Calculated properties

Within r2SCAN+rVV10, Rb₂HgSnTe₄ (I-42m, tetragonal) is found to have a phonon entropy S$_{ph}$(50 K) of 96.8 J/(mol K), a phonon entropy S$_{ph}$(100 K) of 201.6 J/(mol K), a phonon entropy S$_{ph}$(200 K) of 328.8 J/(mol K), a phonon entropy S$_{ph}$(298 K) of 406.4 J/(mol K), a phonon entropy S$_{ph}$(600 K) of 544.0 J/(mol K) and a phonon entropy S$_{ph}$(1000 K) of 646.4 J/(mol K).
Within DFT (r2SCAN), Bi$_{6}$SeO$_{12}$ (No. 148) is found to have a phonon entropy S$_{ph}$(50 K) of 65 J/(mol K), a phonon entropy S$_{ph}$(100 K) of 171 J/(mol K), a phonon entropy S$_{ph}$(200 K) of 361 J/(mol K), a phonon entropy S$_{ph}$(298 K) of 507 J/(mol K), a phonon entropy S$_{ph}$(600 K) of 806 J/(mol K) and a phonon entropy S$_{ph}$(1000 K) of 1041 J/(mol K).
Within DFT (r2SCAN), TlSr$_{2}$NbO$_{6}$ (No. 14) is found to have a phonon entropy S$_{ph}$(50 K) of 22 J/(mol K), a phonon entropy S$_{ph}$(100 K) of 73 J/(mol K), a phonon entropy S$_{ph}$(200 K) of 171 J/(mol K), a phonon entropy S$_{ph}$(298 K) of 248 J/(mol K), a phonon entropy S$_{ph}$(600 K) of 406 J/(mol K) and a phonon entropy S$_{ph}$(1000 K) of 529 J/(mol K).
Ba$_{3}$MgPtO$_{6}$ (No. 167) was studied in DFT (r2SCAN), where its phonon entropy S$_{ph}$(50 K) equals 23 J/(mol K), its phonon entropy S$_{ph}$(100 K) equals 79 J/(mol K), its phonon entropy S$_{ph}$(200 K) equals 186 J/(mol K), its phonon entropy S$_{ph}$(298 K) equals 271 J/(mol K), its phonon entropy S$_{ph}$(600 K) equals 444 J/(mol K) and its phonon entropy S$_{ph}$(1000 K) equals 580 J/(mol K).
Within DFT (r2SCAN), Na$_{4}$Zr$_{2}$Si$_{3}$O$_{12}$ (No. 167) is found to have a phonon entropy S$_{ph}$(50 K) of 38 J/(mol K), a phonon entropy S$_{ph}$(100 K) of 126 J/(mol K), a phonon entropy S$_{ph}$(200 K) of 296 J/(mol K), a phonon entropy S$_{ph}$(298 K) of 435 J/(mol K), a phonon entropy S$_{ph}$(600 K) of 737 J/(mol K) and a phonon entropy S$_{ph}$(1000 K) of 985 J/(mol K).
Sr6TiO8 (Fm-3m) was studied in DFT (r2SCAN), where its phonon entropy S$_{ph}$(50 K) equals 26 J/(mol K), its phonon entropy S$_{ph}$(100 K) equals 98 J/(mol K), its phonon entropy S$_{ph}$(200 K) equals 249 J/(mol K), its phonon entropy S$_{ph}$(298 K) equals 369 J/(mol K), its phonon entropy S$_{ph}$(600 K) equals 609 J/(mol K) and its phonon entropy S$_{ph}$(1000 K) equals 795 J/(mol K).
Within r2SCAN+rVV10, Ag2GeTe3 (Cmc21) is found to have a phonon entropy S$_{ph}$(50 K) of 66.6 J/(mol K), a phonon entropy S$_{ph}$(100 K) of 135.6 J/(mol K), a phonon entropy S$_{ph}$(200 K) of 226.8 J/(mol K), a phonon entropy S$_{ph}$(298 K) of 283.8 J/(mol K), a phonon entropy S$_{ph}$(600 K) of 387.0 J/(mol K) and a phonon entropy S$_{ph}$(1000 K) of 462.6 J/(mol K).
Within DFT (r2SCAN), Hf$_{4}$CN$_{3}$ (No. 166) is found to have a phonon entropy S$_{ph}$(50 K) of 12.0 J/(mol K), a phonon entropy S$_{ph}$(100 K) of 49.6 J/(mol K), a phonon entropy S$_{ph}$(200 K) of 119.2 J/(mol K), a phonon entropy S$_{ph}$(298 K) of 176.0 J/(mol K), a phonon entropy S$_{ph}$(600 K) of 297.6 J/(mol K) and a phonon entropy S$_{ph}$(1000 K) of 395.2 J/(mol K).